{"formula": "GeSi2N4", "sg": "Pm, No. 6", "xc": "PET-MAD-S 1.6 (machine-learned potential)", "cell volume [Å³]": 154.2, "number of formula units Z": 2}
{"formula": "Pd2GeSi", "sg": "Pmc21", "xc": "PET-OMat-S (machine-learned potential)", "cell volume [Å³]": 127.0, "number of formula units Z": 2}
{"formula": "In2GaBN4", "sg": "I-42m, No. 121", "xc": "PBEsol0", "cell volume [Å³]": 179.5, "number of atoms in the cell": 16, "volume per atom [Å³]": 11.22}
{"formula": "LaFeCu4In", "sg": "R-3m, No. 166", "xc": "GGA-PBE", "cell volume (hexagonal axes, 42 atoms) [Å³]": 696.4}
{"formula": "ordered InP0.75As0.25", "sg": "I-42m, No. 121", "xc": "LDA", "cell volume [Å³]": 403.2, "number of atoms in the cell": 16}
{"formula": "BaPdZn3", "sg": "Pm-3m, No. 221", "xc": "r²SCAN", "cell volume [Å³]": 117.0, "number of formula units Z": 1}
{"formula": "YbFe4Ge2", "sg": "P42/mnm, No. 136", "xc": "GGA-PBEsol", "cell volume [Å³]": 188.3, "number of atoms in the cell": 14}
{"formula": "Li3N", "sg": "Fm-3m, No. 225", "xc": "r²SCAN", "cell volume (Z = 4) [Å³]": 122.4}
{"formula": "K2CuSb", "sg": "Cmcm, No. 63", "xc": "GGA-PBE", "cell volume (16 atoms) [Å³]": 535.4}
{"formula": "CaSc5Ag6", "sg": "Immm, No. 71", "xc": "r²SCAN", "cell volume [Å³]": 494.4, "number of atoms in the cell": 24}
{"formula": "Sr16LaHf15O47F", "sg": "P1, No. 1", "xc": "r2SCAN0", "cell volume (80 atoms) [Å³]": 1101, "volume per atom [Å³]": 13.76}
{"formula": "Pb2Sn2SeSTe2", "sg": "P2/m", "xc": "optB88-vdW", "cell volume [Å³]": 244.4, "number of formula units Z": 1}
{"formula": "Ti2GeO5", "sg": "Imma", "xc": "r2SCAN+U+rVV10", "cell volume (160 atoms) [Å³]": 1898}
{"formula": "MnPd4Pt", "sg": "C2/m, No. 12", "xc": "CHGNet 0.3.0 (machine-learned potential)", "cell volume [Å³]": 183.1, "number of formula units Z": 2}
{"formula": "Hf4PtSi5", "sg": "C2/m, No. 12", "xc": "r²SCAN", "cell volume (Z = 2) [Å³]": 324.8, "volume per atom [Å³]": 16.24}
{"formula": "Cs3KIn6", "sg": "I-4m2, No. 119", "xc": "LDA+SOC", "cell volume [Å³]": 716.9, "number of formula units Z": 2, "volume per atom [Å³]": 35.85}